Simulation summary

With Stillinger-Weber (force field), we obtain for CdHgSe2 (R3m, No. 160) a volume of the unit cell (hexagonal axes) of 669.9 Å³ and a number of formula units Z of 6.
With r2SCAN+rVV10, we obtain for Y2PtSe4 (P21/c) a unit cell volume of 344.4 Å³ and a number of atoms in the cell of 14.
With r2SCAN meta-GGA, we obtain for Ca2HfTiO6 (P21/c, No. 14) a unit-cell volume of 238.4 Å³ and a number of formula units Z of 2.
Calculations on ScTeI7 (P-1, No. 2) with r2SCAN+rVV10 yield a unit-cell volume (Z = 8) of 2868 Å³.